DFT results

Calculations on monoclinic C14H12Cl2CuN4S2 (No. 4) with r2SCAN+rVV10 yield a nearest-neighbour bond length d(N–H) of 1.01 Å, a nearest-neighbour bond length d(C–H) of 1.08 Å, a nearest-neighbour bond length d(C–N) of 1.32 Å, a nearest-neighbour C–C distance of 1.39 Å, a nearest-neighbour bond length d(C–S) of 1.74 Å and a nearest-neighbour bond length d(Cu–N) of 1.97 Å.
With DFT (r2SCAN), we obtain for cubic BePt8Ir8Si7 (No. 216) an average volume per atom of 14.8 Å3/atom.
With r2SCAN+rVV10, we obtain for orthorhombic CuCa3 (No. 63) a formation energy from the elements of -0.01 eV per atom.
With r2SCAN shifted to the HSE06 gap, we obtain for tetragonal Bi2LaO4I (No. 123) a n⊥c (λ = 589 nm) of 2.67 and a nc(589 nm) of 2.45.
With r2SCAN with HSE06 band edges, we obtain for Si on B's site in Sr3SbBO3 (P63/mmc) (in the growth that favours it most) a formation energy with the Fermi level at midgap of 1.42 eV.
With hybrid DFT (HSE06), we obtain for a film with its surfaces parallel to the (11-20) planes of SnGa2Au2Sr (about 9 Å thick) a computed bandgap energy of 0.00 eV.
Calculations on NiPt6Cu5 (P2/m) with DFT (r2SCAN) yield a Ni 3d PDOS at EF (states/eV/Ni atom) of 1.15, a Pt 5d PDOS at EF (states/eV/Pt atom) of 0.62 and a Cu 3d PDOS at EF (states/eV/Cu atom) of 0.33.
Calculations on rhombohedral ScYLi2CO2 (No. 160) with DFT (r2SCAN) yield a formation energy from the elements of -1.97 eV per atom.
Calculations on Si-site B in tetragonal Al2MgSiN4 (No. 121) with r2SCAN with HSE06 band edges (remark: further charges may be stable) yield a (0/-1) CTL above the VBM of 1.73 eV and a (0/-1) CTL below the CBM of 2.75 eV.
Calculations on CaMn2AsO4 (C2) with r2SCAN+U yield a calculated density of 4.43 g/cm³.
Calculations on trigonal Mo3WTe4Se4 (No. 156) with r2SCAN+rVV10 and r2SCAN (remark: signs depend on the cell's orientation) yield a piezo constant e15 of 0.00 C/m², a piezo constant e22 of 0.04 C/m², a piezo constant e31 of 0.00 C/m² and a piezo constant e33 of -0.01 C/m².
With DFT (r2SCAN), we obtain for rhombohedral AuNi3As8 (No. 148) an average QTAIM atomic volume of Ni of 11.8 Å3, an average QTAIM atomic volume of Au of 19.6 Å3 and an average QTAIM atomic volume of As of 18.3 Å3.
Calculations on KAmW2O8 (C2/m) with DFT (r2SCAN) yield a K 3p electron count per atom (filled states) of 6.0, an occupied K 3p band center relative to the valence band maximum of -12.79 eV, an Am 6d electron count per atom (filled states) of 1.0, an occupied Am 6d band center relative to the valence band maximum of -4.74 eV, an Am 5f electron count per atom (filled states) of 6.2 and an occupied Am 5f band center relative to the valence band maximum of -0.44 eV.
Calculations on CdSb2F12 (P-1) with r2SCAN+rVV10 yield an electron effective mass at 15° from the normal to the ac plane of 0.60 mₑ, an effective electron mass at 7° to the a direction of 0.65 mₑ and an electron effective mass me* at 4° from the (001) normal of 0.76 mₑ.
With DFT (PBEsol), we obtain for Al20Si4P15 (Pmma) a computed bandgap energy of 0.00 eV.
Calculations on SnPtS2Te2 (P2/m) with r2SCAN+rVV10+SOC yield an average volume per atom of 25.9 Å3/atom.
Calculations on tetragonal Zn4Rh5Mo (No. 123) with DFT (r2SCAN) (remark: metallic, and in good metals electrons carry most of the heat) yield a K/G of 2.53, a longitudinal sound velocity of 5.51 km s⁻¹, a transverse sound velocity of 2.81 km s⁻¹, an average speed of sound of 3.14 km s⁻¹, a Debye temp. of 393 K and a κL,min of 1.1 W m⁻¹ K⁻¹.
With DFT (r2SCAN), we obtain for tetragonal strontium dioxide (No. 139) a strongest IR peak position of 210 1/cm, an integrated IR intensity (strongest peak) of 579 km/mol, a sum of infrared (IR) band intensities of 848 km/mol and a maximum polar LO phonon wavenumber of 401 1/cm.
Calculations on the Sb–Si complex (Sb_Si–Si_i) in elemental silicon with hybrid DFT (HSE06) (remark: Sb_Si–Si_i(+1) is lower with its parts further apart) yield a (+2/+1) CTL above the VBM of 0.35 eV, a (+2/+1) CTL below the CBM of 0.79 eV, a (+1/0) CTL above the VBM of 0.81 eV and a (+1/0) CTL below the CBM of 0.34 eV.
With optPBE-vdW, we obtain for cubic AlPt3 (No. 225) (remark: without LO-TO splitting) a highest Γ-point phonon frequency of 187 1/cm.
With hybrid DFT (HSE06), we obtain for Ta2Se3 (P21/m) a DOS within ~0.2 eV of EF of 0.323 states/eV per atom.
With r2SCAN+U, we obtain for Bi2ZnMnO6 (R3) a vibrational contribution to the free energy at 50 K of 56 meV atom⁻¹, a vibrational contribution to the free energy at 100 K of 54 meV atom⁻¹, a vibrational contribution to the free energy at 200 K of 42 meV atom⁻¹, a vibrational contribution to the free energy at 298 K of 22 meV atom⁻¹, a vibrational contribution to the free energy at 600 K of -78 meV atom⁻¹ and a vibrational contribution to the free energy at 1000 K of -267 meV atom⁻¹.
With r2SCAN+rVV10, we obtain for 1L-BiOCl supported on Y (0001) (remark: the sheet didn't stay whole) an unrelaxed W_sep of 5.31 J/m^2, a monolayer–substrate separation of 1.78 Å, a contact work function of 3.29 eV and a sheet-induced vacuum level shift of 2.03 eV.
Calculations on monoclinic C12H7LaN2O7 (No. 9) with r2SCAN+rVV10 yield a second-order elastic constant C46 of 2.9 GPa.